Computed values

r2SCAN meta-GGA run on Pd2AgCd3 (P4/mmm) finished: Vzz at the Pd nucleus = 3.74 ×10²¹ V/m², asymmetry parameter of the electric field gradient at Pd = 0.00, absolute value of eQV_zz/h at the palladium nucleus = 59.7 MHz, highest pure quadrupole resonance frequency of palladium = 17.9 MHz, Vzz at the Ag nucleus = 2.36 ×10²¹ V/m², asymmetry parameter of the electric field gradient at Ag = 0.00
PET-OMat-S (machine-learned potential) run on HfTi3Cr3N7 (R3m) finished: elastic constant C44 = 159.8 GPa, ν_VRH = 0.230
SevenNet-0 (machine-learned potential) run on RbNaIrF6 (P312) (remark: without LO-TO splitting) finished: highest optical phonon frequency at Γ = 551 cm^-1
r2SCAN meta-GGA run on KCd2Zn2As3 (R-3m) finished: length of lattice vector a = 4.233 Å, unit cell dimension c = 37.77 Å
r2SCAN meta-GGA run on SrCu2Zn (R3m) finished: reflectance (λ = 450 nm) = 54 %, reflectance (λ = 550 nm) = 64 %, reflectance (λ = 633 nm) = 72 %, reflectance (λ = 650 nm) = 73 %
r2SCAN meta-GGA run on MoPd2Au (R3m) finished: elastic constant C11 = 229 GPa, elastic constant C12 = 213 GPa, elastic constant C13 = 134 GPa, elastic constant C33 = 288 GPa, elastic constant C44 = 45.0 GPa, elastic constant C14 = -9.1 GPa
r2SCAN meta-GGA run on Fe2Ni (Cmcm) finished: Vzz at the Ni nucleus = -3.40 ×10²¹ V/m², asymmetry parameter of the electric field gradient at Ni = 0.21, absolute value of eQV_zz/h at the nickel nucleus = 13.3 MHz, highest pure quadrupole resonance frequency of nickel = 6.72 MHz
r2SCAN+rVV10 shifted to the HSE06 gap run on P (C2/m) finished: direct absorption onset at α = 1 μm⁻¹ = 3.84 eV, calculated onset–gap separation (E_onset − E_gap) = 0.47 eV, direct absorption onset at α = 10 μm⁻¹ = 4.20 eV, direct contribution to the absorption coefficient at 589 nm = 0.00 per μm, ideal solar cell efficiency for a 0.5 μm thick absorber with direct absorption only = 0.2 %
r2SCAN meta-GGA run on Cs2PtH4 (P42/mnm), Cu on the Pt site, 1 of 4 replaced finished: length of lattice vector a = 6.161 Å, unit cell dimension c = 8.815 Å, average distance from the dopant site to its 4 nearest neighbors = 1.615 Å, relative change in volume per atom = -0.678 %
DFT (PBEsol) run on Nb3TiCN3 (P4mm) (remark: without LO-TO splitting) finished: highest optical phonon frequency at Γ = 623 cm^-1
mBEEF run on MoZr2TiN4 (Pmm2) (remark: doubtful: it includes the strain energy of another functional's geometry) finished: formation energy from the elements = -1.39 eV atom⁻¹
r2SCAN meta-GGA run on HfTi2AgN (P4/mmm) finished: volume dependence of the magnetic moment, ∂ln m/∂ln V = 1.79, bulk modulus −V(∂P/∂V) = 172 GPa
r2SCAN meta-GGA run on Mg2CdSeS2 (Cmc21) finished: rms displacement of Mg along one axis at 0 K = 6.0 pm, rms displacement of Mg along one axis at 300 K = 11.6 pm, rms displacement of S along one axis at 0 K = 5.4 pm, rms displacement of S along one axis at 300 K = 10.9 pm, rms displacement of Se along one axis at 0 K = 4.5 pm, rms displacement of Se along one axis at 300 K = 11.3 pm
r2SCAN meta-GGA run on Ti2FePd (Fm-3m) finished: formation energy from the elements = -0.30 eV atom⁻¹
r2SCAN+U run on LiNi3O4 (I41) finished: net magnetic moment μ = 0.12 μ_B/atom
r2SCAN+U run on MnZrF6 (R-3) finished: average spin moment ms per Mn site including the moments it induces = 5 μ_B
r2SCAN meta-GGA run on Sc3MgFe (Pmma) finished: highest spin moment in any atom-centred sphere = 2.12 μ_B, splitting between spin-up and spin-down bands averaged over the top 1 eV of filled states = 0.042 eV, splitting between spin-up and spin-down bands averaged over the bottom 1 eV of empty states = 0.040 eV, maximum current spin polarization = 8 %, stabilization energy of the best altermagnetic state over the best competing magnetic state = 9.8 meV per magnetic atom
PET-MAD-S 1.6 (machine-learned potential) run on SrCaMg4In2Sn2 (Amm2) finished: minimum optical phonon frequency ω_min at the Γ point (imaginary modes negative) = 61.94 cm^-1
r2SCAN+rVV10 with HSE06 band edges run on tetragonal TeO2 (110) on a rhombohedral Bi2Te2Se (0001) substrate finished: valence band lineup (TeO2 measured from Bi2Te2Se) = -0.771 eV, conduction band lineup (TeO2 measured from Bi2Te2Se) = 3.06 eV
r2SCAN+rVV10 run on non-crystalline BC (atomic ratio B:C = 42:58, ρ = 1.859 g/cm³) (remark: a learned potential made the glass; this method failed its lab check; its conductivities tend to be low) finished: vibrational thermal conductivity at 100 K in the Allen–Feldman model = 0.424 W/(m K), vibrational thermal conductivity at 150 K in the Allen–Feldman model = 0.756 W/(m K), vibrational thermal conductivity at 200 K in the Allen–Feldman model = 1.07 W/(m K), vibrational thermal conductivity at 250 K in the Allen–Feldman model = 1.35 W/(m K), vibrational thermal conductivity at 400 K in the Allen–Feldman model = 1.89 W/(m K), vibrational thermal conductivity at 500 K in the Allen–Feldman model = 2.09 W/(m K)
r2SCAN, of the electrons alone, at long wavelengths run on GaSiTe (R-3m) finished: double refraction = 0.412, refraction index = 3.041
r2SCAN meta-GGA run on Ca5Ag2In (I4/mcm) finished: shear modulus = 15.4 GPa, E = 39.9 GPa, negative ratio of transverse to axial strain = 0.29, ρ = 3.63 g cm⁻³, bulk modulus −V(∂P/∂V) = 32.2 GPa, elastic anisotropy (universal index) = 0.45
r2SCAN meta-GGA run on NiPdP (P-62m) finished: median phonon energy weighted by contribution to the resistivity at 77 K = 10 meV
r2SCAN + SOC run on HgBeSe2 (I-42d) finished: intrinsic σ/τ at 900 K = 0.0016 ×10¹⁸ per Ω m s
r2SCAN meta-GGA run on LaRhAsO (P4/nmm) finished: mean density of states in a window of roughly ±0.4 eV centred on EF = 0.464 states/eV per atom
r2SCAN+U+rVV10 run on Rb2CuVBr6 (P-3m1) finished: average volume of rubidium atoms by Bader partitioning = 28.5 Å³, average volume of copper atoms by Bader partitioning = 12.2 Å³, average volume of vanadium atoms by Bader partitioning = 10.2 Å³, average volume of bromine atoms by Bader partitioning = 34.3 Å³
r2SCAN+rVV10 run on monoclinic AlGa3N4 (010) [wurtzite (11-20)] covered by monoclinic NbSe3 (001) (remark: this method failed a lab check: work of separation) finished: interfacial work of separation = 0.51 J m-2
r2SCAN meta-GGA run on CeMgCu4 (F-43m) finished: atomic volume = 15.8 Å^3/atom
r2SCAN+rVV10 with HSE06 band edges run on C (111) (diamond structure) covered by Pd (001) finished: n-SBH = 3.84 eV
r2SCAN meta-GGA run on Pd3S (Cmcm) (remark: metallic, and in good metals electrons carry most of the heat) finished: electronic thermal conductivity κe at 300 K estimated using the Wiedemann-Franz law = 24 W/(m K), Pugh ratio (K/G) = 2.96, P-wave velocity VP = 4.44 km/s, sound velocity vT (shear mode) = 2.14 km/s, mean acoustic wave velocity = 2.41 km/s, characteristic Debye temperature Θ = 286 K, minimum lattice contribution to the thermal conductivity = 0.77 W/(m K)
r2SCAN+rVV10 shifted to the HSE06 gap run on C16H22STi (P-1) finished: refractive index at 589 nm for light polarized at 11° to a = 1.78, index of refraction at 34° to the b-axis for a wavelength of 589 nm = 1.85, principal refractive index at 589 nm (axis inclined 26° to c) = 1.98
r2SCAN meta-GGA run on Cs2LiRh3F12 (R-3m) finished: band gap pressure coefficient = 53.0 meV/GPa, calculated volume deformation potential of the band gap aV = -2.53 eV, calculated V(∂Eg^dir/∂V) = -2.59 eV, bulk modulus −V(∂P/∂V) = 47.7 GPa